DFT results

* FeNi7 in Fm-3m: PBE cell volume V 351.6 Å³, number of formula units Z 4
* C$_7$H$_{13}$FeNO$_9$ in P$\bar{1}$: r2SCAN+U+rVV10 volume of the conventional unit cell 529.5 Å³, number of atoms in the cell 62
* Ti$_6$CCl$_{12}$ in P1: r2SCAN+U volume of the conventional unit cell (Z = 1) 402.4 Å³, volume per atom 21.18 Å³
* Pt$_6$Si$_5$ in P2$_1$/m: r2SCAN volume of the conventional unit cell 336.6 Å³, number of atoms in the cell 22, volume per atom 15.30 Å³
* TaMo$_5$ in Cmmm: PET-OMat-S (machine-learned potential) cell volume (12 atoms) 193.7 Å³
* ScBi$_3$As$_4$O$_{16}$ in P2: r2SCAN volume of the conventional unit cell (24 atoms) 300.8 Å³
* Mo$_2$IrRh in Pmm2: PET-OMat-S (machine-learned potential) unit cell volume (4 atoms) 59.39 Å³, volume per atom 14.85 Å³
* BiRh$_3$S$_6$ in P2$_1$/c: r2SCAN+rVV10 unit cell volume (80 atoms) 1460 Å³, volume per atom 18.25 Å³
* MgCuAgHfTe$_4$ in I$\bar{4}$: optB88-vdW conventional cell volume 524.0 Å³, number of formula units Z 2, volume per atom 32.75 Å³
* Ir3Si in P4/mmm: r2SCAN conventional cell volume (Z = 1) 54.64 Å³, volume per atom 13.66 Å³
* HfMoS$_2$Te$_2$ in P$\bar{6}$m2: r2SCAN+rVV10 volume of the unit cell (6 atoms) 142.8 Å³
* Co$_2$Pb$_3$ in P$\bar{4}$c2: SevenNet-0 (machine-learned potential) unit cell volume 409.1 Å³, number of atoms in the cell 20, volume per atom 20.45 Å³
* θ-TaN in P-6m2: PET-MAD-S 1.6 (machine-learned potential) volume of the conventional unit cell (2 atoms) 21.47 Å³
* ordered In$_{0.75}$Ga$_{0.25}$Se in Cm: PBE+D3(BJ) unit cell volume 446.4 Å³, number of atoms in the cell 16
* Li2PtP in F-43m: r2SCAN volume of the conventional unit cell (Z = 4) 198.4 Å³
* Zn$_5$OSe$_4$ in I$\bar{4}$m2: PBEsol unit cell volume 394.2 Å³, number of formula units Z 2
* CaCu$_2$VF$_8$ in I$\bar{4}$: PBE+U unit cell volume (Z = 2) 295.2 Å³
* CoNi$_3$Be$_4$ in P4/mmm: PBE cell volume V 70.56 Å³, number of atoms in the cell 8
* Mn$_2$CoZnC in P4/mmm: r2SCAN unit-cell volume (Z = 1) 59.00 Å³
* Sr$_2$TiRuO$_6$ in P4/mmm: SevenNet-l3i5 (machine-learned potential) unit cell volume 123.7 Å³, number of formula units Z 1, volume per atom 12.37 Å³
* Y$_2$CrAlO$_6$ in P4/mmm: CHGNet 0.3.0 (machine-learned potential) (remark: not the ground state) volume of the unit cell 108.6 Å³, number of formula units Z 1, volume per atom 10.86 Å³
* Y$_2$SnAt$_2$ in R$\bar{3}$m: r2SCAN+rVV10 unit cell volume (hexagonal axes, 15 atoms) 547.5 Å³
* HfPt7Si8 in Pm: r2SCAN cell volume 248.4 Å³, number of atoms in the cell 16
* C11H9F3N4O7S in P-1: r2SCAN+rVV10 unit-cell volume (Z = 2) 716.1 Å³, volume per atom 10.23 Å³